We ran r2SCAN meta-GGA on Al5Ag12Ca2 (space group R-3m, no. 166) and found that its unit-cell volume (hexagonal axes) is 1065 Å³ and its number of formula units Z is 3. When AgNaF4 (space group Pnna, no. 52) is calculated with r2SCAN meta-GGA, the unit-cell volume is 346.1 Å³ and the number of formula units Z is 4. We ran r²SCAN+rVV10 on In3Tl2CsI6 (space group C2/m, no. 12) and found that its unit-cell volume is 973.0 Å³ and its number of atoms in the cell is 24. We ran MACE-MPA-0 (machine-learned potential) on AlPd2Pt (space group Fmmm, no. 69) and found that its unit-cell volume (Z = 8) is 483.9 Å³. When HfNb3O8 (space group Imm2, no. 44) is calculated with r²SCAN+rVV10, the unit-cell volume is 574.0 Å³, the number of formula units Z is 4 and the volume per atom is 11.96 Å³. We ran r²SCAN+U on α-MnTe2O5 and found that its unit-cell volume is 1007 Å³, its number of formula units Z is 8 and its volume per atom is 15.74 Å³. When calcite (CaCO3) is calculated with DFT-LDA, the unit-cell volume (hexagonal axes, Z = 6) is 348.8 Å³ and the volume per atom is 11.63 Å³. When ilmenite-type NiMnO3 is calculated with DFT (PBE) (remark: not the ground state), the unit-cell volume (hexagonal axes) is 291.0 Å³ and the number of formula units Z is 6.